We ran r²SCAN+rVV10 on melt-quenched amorphous Zn0.69Ga0.19Sn0.12Ox (remark: a learned potential made the glass) and found that its constant-volume specific heat (harmonic approximation, 100 K) is 0.219 J/(g K), its constant-volume specific heat (harmonic approximation, 150 K) is 0.312 J/(g K), its constant-volume specific heat (harmonic approximation, 200 K) is 0.383 J/(g K), its constant-volume specific heat (harmonic approximation, 250 K) is 0.435 J/(g K), its constant-volume specific heat (harmonic approximation, 300 K) is 0.472 J/(g K) and its constant-volume specific heat (harmonic approximation, 400 K) is 0.519 J/(g K).
When melt-quenched amorphous Ta0.63Hf0.37Ox is calculated with r²SCAN+rVV10 (remark: a learned potential made the glass), the constant-volume specific heat (harmonic approximation, 500 K) is 0.336 J/(g K) and the constant-volume specific heat (harmonic approximation, 600 K) is 0.348 J/(g K).
When amorphous Sn15Te85 is calculated with r²SCAN+rVV10 (remark: a learned potential made the glass), the constant-volume specific heat (harmonic approximation, 100 K) is 0.171 J/(g K), the constant-volume specific heat (harmonic approximation, 150 K) is 0.184 J/(g K), the constant-volume specific heat (harmonic approximation, 200 K) is 0.190 J/(g K), the constant-volume specific heat (harmonic approximation, 250 K) is 0.192 J/(g K), the constant-volume specific heat (harmonic approximation, 300 K) is 0.194 J/(g K) and the constant-volume specific heat (harmonic approximation, 400 K) is 0.195 J/(g K).
We ran r2SCAN meta-GGA on melt-quenched amorphous tungsten-boron (60 at.% W and 40 at.% B) (remark: a learned potential made the glass) and found that its constant-volume specific heat (harmonic approximation, 100 K) is 0.0975 J/(g K), its constant-volume specific heat (harmonic approximation, 150 K) is 0.127 J/(g K), its constant-volume specific heat (harmonic approximation, 200 K) is 0.148 J/(g K), its constant-volume specific heat (harmonic approximation, 250 K) is 0.164 J/(g K), its constant-volume specific heat (harmonic approximation, 300 K) is 0.175 J/(g K) and its constant-volume specific heat (harmonic approximation, 400 K) is 0.190 J/(g K).
When melt-quenched amorphous silicon-nitrogen-oxygen (36.4 at.% Si, 18.2 at.% N and 45.5 at.% O) is calculated with r²SCAN+rVV10 (remark: a learned potential made the glass; the cells have voids), the constant-volume specific heat (harmonic approximation, 100 K) is 0.225 J/(g K), the constant-volume specific heat (harmonic approximation, 150 K) is 0.376 J/(g K), the constant-volume specific heat (harmonic approximation, 200 K) is 0.507 J/(g K), the constant-volume specific heat (harmonic approximation, 250 K) is 0.621 J/(g K), the constant-volume specific heat (harmonic approximation, 300 K) is 0.717 J/(g K) and the constant-volume specific heat (harmonic approximation, 400 K) is 0.865 J/(g K).
When melt-quenched amorphous silicon yttrium aluminum oxynitride (Si0.65Y0.27Al0.08O1.327N0.332) is calculated with r²SCAN+rVV10 (remark: a learned potential made the glass), the constant-volume specific heat (harmonic approximation, 500 K) is 0.767 J/(g K) and the constant-volume specific heat (harmonic approximation, 600 K) is 0.811 J/(g K).
We ran r2SCAN meta-GGA on amorphous Fe64B26Ta10 (remark: a learned potential made the glass) and found that its constant-volume specific heat (harmonic approximation, 500 K) is 0.412 J/(g K) and its constant-volume specific heat (harmonic approximation, 600 K) is 0.420 J/(g K).
When amorphous Zr53Hf40La7 oxynitride with 50% N is calculated with r²SCAN+rVV10 (remark: a learned potential made the glass), the constant-volume specific heat (harmonic approximation, 500 K) is 0.376 J/(g K) and the constant-volume specific heat (harmonic approximation, 600 K) is 0.388 J/(g K).
We ran r²SCAN+rVV10 on melt-quenched amorphous silicon aluminum oxynitride (Si0.53Al0.47O0.901N0.576) (remark: a learned potential made the glass) and found that its constant-volume specific heat (harmonic approximation, 500 K) is 0.984 J/(g K) and its constant-volume specific heat (harmonic approximation, 600 K) is 1.05 J/(g K).
When a-Co0.61B0.2Ti0.19 is calculated with r2SCAN meta-GGA (remark: a learned potential made the glass), the constant-volume specific heat (harmonic approximation, 500 K) is 0.499 J/(g K) and the constant-volume specific heat (harmonic approximation, 600 K) is 0.508 J/(g K).
We ran r²SCAN+rVV10 on a-Al$_{34.3}$Ba$_{10.4}$B$_{2.4}$O$_{28.1}$N$_{24.9}$ (remark: a learned potential made the glass) and found that its constant-volume specific heat (harmonic approximation, 100 K) is 0.195 J/(g K), its constant-volume specific heat (harmonic approximation, 150 K) is 0.303 J/(g K), its constant-volume specific heat (harmonic approximation, 200 K) is 0.397 J/(g K), its constant-volume specific heat (harmonic approximation, 250 K) is 0.474 J/(g K), its constant-volume specific heat (harmonic approximation, 300 K) is 0.533 J/(g K) and its constant-volume specific heat (harmonic approximation, 400 K) is 0.615 J/(g K).
We ran r²SCAN+rVV10 on amorphous Hf88Zr12 oxide (remark: a learned potential made the glass) and found that its constant-volume specific heat (harmonic approximation, 500 K) is 0.334 J/(g K) and its constant-volume specific heat (harmonic approximation, 600 K) is 0.346 J/(g K).